Simulation summary

* Ta2NiS5 (Cmcm), (010) surface, ending in 2 S over 2 S and S: r2SCAN+rVV10 work function 5.52 eV
* GaAgSc (P-62m, No. 189), (10-10)-oriented surface, 19.2 Å thick: HSE06 work function 3.90 eV
* Au (Im-3m), (311) surface, 9.3 Å film: HSE06 work function 5.15 eV; vs measured: Au (phase not stated): work function 5.1 eV (typical value, very clean surface)
* Ni4N (Pm-3m), (100) surface, ending in 2 Ni over Ni2N: r²SCAN work function 4.51 eV
* HfSi (Cmcm), (111) surface, ending in Si over Hf: r²SCAN work function 4.21 eV
* PdZnO2 (P42/mmc, No. 131), (102)-oriented surface: r²SCAN work function 5.28 eV
* Al8Ca3Sr (R3m, No. 160), (0001)-oriented surface, Sr-terminated, with Al beneath: r²SCAN work function 2.34 eV
* GaPt5Ti (P4/mmm, No. 123), (101)-oriented surface, Pt-terminated, with Pt and Pt beneath: r²SCAN work function 4.89 eV
* Pt4Zr3 (R-3, No. 148), (14-50)-oriented surface, Pt-terminated, with Zr beneath: r²SCAN work function 4.06 eV
* Be2Co (Fd-3m, No. 227), (311)-oriented surface: r²SCAN work function 4.75 eV
* Al2GaZn (P4/mmm, No. 123), (311)-oriented surface: r2SCAN+rVV10 work function 4.34 eV
* Ti2Ni-type PdMg2, (111)-oriented surface: r²SCAN work function 3.17 eV
* La3Pt3Bi4 (I-43d), (100) surface, ending in Pt (out of LaPt) over 2 Bi: r2SCAN+rVV10 work function 4.14 eV
* YGe (I41/amd), (101) surface, ending in Y over Ge and Y: r²SCAN work function 2.95 eV
* Ni3VTe2Se2 (Cmm2), (001) surface, ending in half a plane of Ni over 2 Se: r²SCAN work function 4.45 eV
* TiTaMo4 (Cmmm), (010) surface, 4.8 Å film: r2SCAN+SOC work function 3.63 eV
* Rh6NbMg5 (P-3m1, No. 164), (01-12)-oriented surface: r²SCAN work function 4.04 eV
* GaVHf, thin film exposing the (100) face, thickness ≈ 9 Å, indices referred to the ordered cell, Al substituted for the outermost Ga: HSE06 work function 4.03 eV
* Y3Au2 (P4/mbm), (100) surface, ending in Au over Y: r²SCAN work function 3.25 eV
* Bi8Pb4Ni4Rb (P21, No. 4), (100)-oriented surface, non-spin-polarized: r²SCAN work function 3.65 eV
* Y5Ru4Ni (P4/mmm), (110) surface, 7.1 Å film: PBEsol work function 3.84 eV
* Cd8Ag (I4/mmm, No. 139), (411)-oriented surface: r²SCAN work function 3.98 eV
* Ru2Si (Pnma, No. 62), (013)-oriented surface: r²SCAN work function 4.82 eV
* Pt2Ni13 (P-1, No. 2), (100)-oriented surface: r²SCAN work function 4.45 eV